When an As interstitial (As_i) in arsenic(III) selenide (No. 12) is calculated with r²SCAN+rVV10 with HSE06 band edges (remark: further charges may be stable), the E_ZPL (hole capture, initial charge +1) is 0.72 eV.
We ran r2SCAN on As8Ca5Ga4Sr (No. 5) and found that its harmonic mean of the directional hole effective masses is 0.247 m₀, its Γ-point frequency of the computational cell's topmost phonon branch is 256.0 cm-1 and its ΔH_mix relative to Ca3Ga2As4 (C2/c) and Sr3Ga2As4 (C2/c) is 14.80 meV per atom.
When Nb2SeSBr2 (Imm2) is calculated with r2SCAN, the density of states effective mass for electrons is 2.1 m₀, the conduction-band effective DOS at 300 K is 7.8e+19 cm^-3, the gap to the next-higher conduction band is 0.34 eV, the hole effective mass mh* is 5.5 m₀, the hole DOS effective mass is 4.1 m₀ and the NV (300 K) is 2.1e+20 cm^-3.
When strontium difluoride (No. 189) is calculated with r2SCAN, the shortest Sr–F bond length is 2.41 angstrom.